{"formula": "C18H12N2NiS2", "sg": "P21/c", "xc": "r²SCAN+rVV10", "average Bader volume per N atom [Å³]": 11.5, "average Bader volume per H atom [Å³]": 6.5, "average Bader volume per Ni atom [Å³]": 10.2, "average Bader volume per C atom [Å³]": 9.9, "average Bader volume per S atom [Å³]": 23.6}
{"formula": "tetragonal VW₂Zr", "sg": "P4/mmm, tetragonal", "xc": "HSE12", "calculated energy band gap [eV]": 0.00}
{"formula": "tetragonal LaNi₂P₂", "sg": "I4/mmm, tetragonal", "xc": "r2SCAN", "ω_p [eV]": 4.48, "v_F,rms [×10⁵ m/s]": 4.49, "product of electrical resistivity ρ and carrier mean free path λ [×10⁻¹⁶ Ω m²]": 11.7, "lowest plasma frequency ω_p [eV]": 4.32, "largest principal value of ω_p [eV]": 4.80, "figure of merit ρλ along the optimal transport axis [×10⁻¹⁶ Ω m²]": 10.6}
{"formula": "Nb2RhAl3", "sg": "P63/mmc", "xc": "HSE06", "density of states N(E) averaged over approximately E_F ± 0.4 eV [states/eV per atom]": 0.462}
{"formula": "monoclinic Cs₂NaO₄V", "sg": "P2₁/m, monoclinic", "case": "at 300 K", "xc": "r2SCAN", "median mean free path of heat-carrying phonons [nm]": 13, "median group speed of heat-conducting phonon modes [km s⁻¹]": 1.9, "κ-weighted median phonon relaxation time [ps]": 6.8}
{"formula": "(100)-oriented monoclinic BaNb₂O₈Sn surface", "sg": "C2/m, monoclinic", "case": "4.5 Å film", "xc": "r2SCAN", "surface electron affinity (EA) [eV]": 4.07}
{"formula": "orthorhombic P₄Sr₃Y₂", "sg": "Immm, orthorhombic", "xc": "r2SCAN", "ΔH_f [eV/atom]": -1.40}
{"formula": "C40 Si₂Ti", "case": "at 4.5 GPa", "xc": "HLE17", "density of states N(E) averaged over approximately E_F ± 0.2 eV [states/eV per atom]": 0.428}